Simulation summary

We ran r2SCAN meta-GGA on magnesite (MgCO3) (space group R-3c) (at 300 K) and found that its median free path of the heat carriers is 22 nm, its median speed of heat-carrying phonons is 4.0 km/s and its median phonon lifetime (heat-carrying modes) is 5.6 ps.
We ran r2SCAN meta-GGA on CuZnW2O8 (space group P1) (at 600 K) and found that its median free path of the heat carriers is 9.1 nm, its median speed of heat-carrying phonons is 2.5 km/s and its median phonon lifetime (heat-carrying modes) is 3.4 ps.
We ran r2SCAN+rVV10 on Ba4HfAs4 (space group P42/nmc) (at 600 K) and found that its median free path of the heat carriers is 16 nm, its median speed of heat-carrying phonons is 1.6 km/s and its median phonon lifetime (heat-carrying modes) is 7.9 ps.
We ran r2SCAN meta-GGA on CuMgO2 (space group I41/amd) (at 600 K) and found that its median free path of the heat carriers is 24 nm, its median speed of heat-carrying phonons is 3.6 km/s and its median phonon lifetime (heat-carrying modes) is 6.2 ps.
We ran r2SCAN+rVV10 on Ba2MgAs2 (space group Cmc21) (at 300 K) and found that its median free path of the heat carriers is 38 nm, its median speed of heat-carrying phonons is 2.0 km/s and its median phonon lifetime (heat-carrying modes) is 18 ps.
We ran r2SCAN+U on CoAlO3 (space group R-3) (at 300 K) and found that its median free path of the heat carriers is 85 nm, its median speed of heat-carrying phonons is 5.2 km/s and its median phonon lifetime (heat-carrying modes) is 14 ps.
We ran r2SCAN+U on perovskite ErCrO3 (at 300 K) and found that its median free path of the heat carriers is 85 nm, its median speed of heat-carrying phonons is 3.1 km/s and its median phonon lifetime (heat-carrying modes) is 25 ps.
We ran r2SCAN+rVV10 on 2H-MoSe2 (space group P63/mmc) (at 300 K) and found that its median free path of the heat carriers is 120 nm, its median speed of heat-carrying phonons is 2.9 km/s and its median phonon lifetime (heat-carrying modes) is 29 ps.
We ran r2SCAN meta-GGA on SrCaAl2Si2N6 (space group P1) (at 600 K) and found that its median free path of the heat carriers is 53 nm, its median speed of heat-carrying phonons is 4.6 km/s and its median phonon lifetime (heat-carrying modes) is 8.4 ps.
When CuAlTeSe (space group I212121) (at 300 K) is calculated with r2SCAN meta-GGA, the median free path of the heat carriers is 120 nm, the median speed of heat-carrying phonons is 2.2 km/s and the median phonon lifetime (heat-carrying modes) is 47 ps.
When wurtzite MgSe (space group P63mc) (at 300 K) is calculated with r2SCAN+rVV10, the median free path of the heat carriers is 81 nm, the median speed of heat-carrying phonons is 2.2 km/s and the median phonon lifetime (heat-carrying modes) is 30 ps.
When BN (space group F-43m) (at 300 K) is calculated with r2SCAN meta-GGA, the median free path of the heat carriers is 320 nm, the median speed of heat-carrying phonons is 9.6 km/s and the median phonon lifetime (heat-carrying modes) is 30 ps.
We ran r2SCAN meta-GGA on PbGe(PO4)2 (space group C2/c) (at 300 K) and found that its median free path of the heat carriers is 2.1 nm, its median speed of heat-carrying phonons is 2.0 km/s and its median phonon lifetime (heat-carrying modes) is 0.99 ps.
When MnRh2Te2Se2 (space group C2/m) (at 300 K) is calculated with r2SCAN meta-GGA, the median free path of the heat carriers is 16 nm, the median speed of heat-carrying phonons is 2.0 km/s and the median phonon lifetime (heat-carrying modes) is 7.8 ps.
When BiAs2S4 (space group P1) (at 300 K) is calculated with r2SCAN+rVV10, the median free path of the heat carriers is 17 nm, the median speed of heat-carrying phonons is 1.5 km/s and the median phonon lifetime (heat-carrying modes) is 10 ps.
When DySI (space group Pmmn) (at 300 K) is calculated with r2SCAN+rVV10, the median free path of the heat carriers is 10 nm, the median speed of heat-carrying phonons is 1.5 km/s and the median phonon lifetime (heat-carrying modes) is 8.0 ps.
We ran r2SCAN+rVV10 on Rb2Nb3Cl9 (space group C2/m) (at 600 K) and found that its median free path of the heat carriers is 4.5 nm, its median speed of heat-carrying phonons is 1.4 km/s and its median phonon lifetime (heat-carrying modes) is 2.9 ps.
We ran r2SCAN meta-GGA on CdZnS2 (space group P-4m2) (at 600 K) and found that its median free path of the heat carriers is 66 nm, its median speed of heat-carrying phonons is 2.2 km/s and its median phonon lifetime (heat-carrying modes) is 29 ps.
We ran r2SCAN meta-GGA on Ca3GaP3 (space group Cmce) (at 600 K) and found that its median free path of the heat carriers is 25 nm, its median speed of heat-carrying phonons is 3.1 km/s and its median phonon lifetime (heat-carrying modes) is 6.0 ps.
When TbAl3(BO3)4 (space group R32) (at 300 K) is calculated with r2SCAN meta-GGA, the median free path of the heat carriers is 22 nm, the median speed of heat-carrying phonons is 3.3 km/s and the median phonon lifetime (heat-carrying modes) is 6.0 ps.